Simulation summary

CaCu3AlSi in P2/m | DFT (r2SCAN) | net magnetic moment: 0.00 μB/formula unit
CrPd5S in P4/mmm | DFT (r2SCAN) | net magnetic moment: 0.00 μB/formula unit
Ba3Y2O6 in I4/mmm | r²SCAN+rVV10 | net magnetic moment: 0.00 μB/formula unit
SrP2 in P2_1/c | DFT (r2SCAN) | net magnetic moment: 0.00 μB/formula unit
MnH2I5 in P1 | r²SCAN+U+rVV10 | net magnetic moment: 0.00 μB/formula unit
TiIrAs in Pnma | r²SCAN+rVV10 | net magnetic moment: 0.00 μB/formula unit
BaCa3Pd in I4mm | r²SCAN+rVV10 | net magnetic moment: 0.39 μB/formula unit
Na3Co4Ge4 in I-43m | DFT (PBE) | net magnetic moment: 0.00 μB/formula unit
CsSb2F7 in Fmm2 | DFT (r2SCAN) | net magnetic moment: 0.00 μB/formula unit
MnIF in P2_1/c | r²SCAN+U+rVV10 | net magnetic moment: 0.00 μB/formula unit
Cu8HgCd15In7BS32 in P1 | hybrid DFT (HSE06) | net magnetic moment: 0.00 μB/formula unit
LiNiI4 in P2/m | r²SCAN+rVV10 (remark: another spin order may be lower) | net magnetic moment: 1.19 μB/formula unit
LiCuS in Ibam | r²SCAN+rVV10 | net magnetic moment: 0.00 μB/formula unit
Li2TbYTe4 in C2/m | r²SCAN+rVV10 (remark: 4f moments left out) | net magnetic moment: 0.00 μB/formula unit
B2 NiMn in Pm-3m | DFT (PBE) | net magnetic moment: 4.31 μB/formula unit
olivine LiFeAsO4 | DFT (PBEsol) (remark: other calculations of this phase find no net moment) | net magnetic moment: 4.01 μB/formula unit
MnFeO2 in P-4m2 | r²SCAN+U | net magnetic moment: 1.0 μB/formula unit
LaLu2Pt2 in P3m1 | DFT (r2SCAN) | net magnetic moment: 0.00 μB/formula unit
Ca4Ni3F14 in P-62m | PBE+U (remark: another spin order may be lower) | net magnetic moment: 2.00 μB/formula unit
GdWB4 in Cmmm | DFT (PBE) | net magnetic moment: 0.00 μB/formula unit
Fe3MoO6 in Cm | r²SCAN+U | net magnetic moment: 2.0 μB/formula unit
Ca4AuTe3 in Pm-3m | DFT (r2SCAN) | net magnetic moment: 0.97 μB/formula unit
Co2Sn3O8 in R-3m | DFT (r2SCAN) | net magnetic moment: 0.00 μB/formula unit
PuNiC2 in Amm2 | HSE03 (remark: other calculations of this phase find no net moment) | net magnetic moment: 5.32 μB/formula unit